{"compound": "zinc-blende cadmium(II) selenide", "method": "HSE06+D3", "net magnetization [μB/atom]": 0.00}
{"compound": "V8O15", "space_group": "P-1", "system": "(011) surface, ending in O over O and 2 O", "method": "DFT (r2SCAN)", "surface energy σ [J m-2]": 1.08}
{"compound": "Li4SeO5", "space_group": "C2/c", "system": "carbon at the oxygen position, Wyckoff site 8f, x = 0.09, y = 0.18, z = 0.93, optimal growth conditions for forming this defect", "method": "r2SCAN with HSE06 band edges", "remark": "further charges may be stable", "defect formation energy at mid-gap [eV]": 6.61}
{"compound": "Ho5Tl2Sb2", "space_group": "Cmce", "method": "DFT (r2SCAN)", "E_f [eV/atom]": -0.88}
{"compound": "Sr2Zn2In4SnPb", "space_group": "P4mm", "system": "SL with (m, n) = (1, 1)", "method": "DFT (r2SCAN)", "E_f [eV/atom]": -0.38}
{"compound": "BaNiAs", "space_group": "P213", "method": "DFT (r2SCAN)", "remark": "metallic, and in good metals electrons carry most of the heat", "K/G": 2.40, "longitudinal sound velocity v_L [km/s]": 4.03, "shear wave velocity [km/s]": 2.09, "Debye-averaged speed of sound [km/s]": 2.33, "T_D [K]": 243, "amorphous limit of the lattice thermal conductivity [W/m·K]": 0.56}
{"compound": "Y3Cu3AlIn2", "space_group": "Ama2", "method": "DFT (r2SCAN)", "mean atomic volume [Å3/atom]": 20.3}
{"compound": "Zr3RhPt2Al3", "space_group": "P-62m", "method": "DFT (r2SCAN)", "mean interband ε″ (800–2500 nm)": 26}
{"compound": "Mg2HgCd3S3Te3", "space_group": "P31m", "method": "DFT (r2SCAN)", "mean atomic volume [Å3/atom]": 29.5}
{"compound": "Ba2GdAlSe5", "space_group": "P-1", "method": "r2SCAN+rVV10", "V_zz at the Gd nucleus [×10²¹ V/m²]": 4.85, "electric field gradient asymmetry η at the gadolinium nucleus": 0.69, "magnitude of the Gd quadrupole coupling constant [MHz]": 149, "frequency of the uppermost Gd NQR line [MHz]": 80.0, "V_zz at the Al nucleus [×10²¹ V/m²]": 1.28, "electric field gradient asymmetry η at the aluminum nucleus": 0.97}
{"compound": "HfO2–ZrO2–Lu2O3 glass (83.2 mol% HfO2, 11.6 mol% ZrO2, 5.3 mol% Lu2O3)", "method": "r2SCAN+rVV10", "remark": "a learned potential made the glass; this method failed its lab check; its conductivities tend to be low", "AF thermal conductivity at 300 K [W/m·K]": 0.851, "thermal diffusivity (300 K) [mm²/s]": 0.334}
{"compound": "KAuPaTe3", "space_group": "Cmcm", "method": "r2SCAN+rVV10", "convex hull distance ΔE_hull [meV atom⁻¹]": 0.0, "atomization energy per atom [eV/atom]": 4.14, "density [g/cc]": 7.26, "ΔE_f with SOC [eV/atom]": -0.949}
{"compound": "ScPtBe (011)", "space_group": "Cmcm", "method": "DFT (r2SCAN)", "work function φ [eV]": 3.49}
{"compound": "La2ScPt7P3", "space_group": "I-4m2", "method": "DFT (r2SCAN)", "DOS at the Fermi level [per eV per atom]": 0.34}
{"compound": "PtNi3Al4 (100)", "space_group": "I4/mmm", "system": "6.2 Å thick layer", "method": "HISS", "remark": "doubtful: it includes the strain energy of another functional's geometry", "surface energy σ [J m-2]": 1.69}
{"compound": "In4GeS4", "space_group": "Pa-3", "method": "derived from HSE06, and from the study of self-trapping (r2SCAN, with the carrier's self-interaction removed), with any spin-orbit correction", "calculated bandgap with any SOC correction, minus the depth of the hole polaron level [eV]": 1.54}